Calculated properties

| compound | space group | functional | softest optical mode frequency at q = 0 (negative if unstable) [cm-1] |
|---|---|---|---|
| Cd4S2SeTe | R3m | DFT-PBEsol | 23.97 |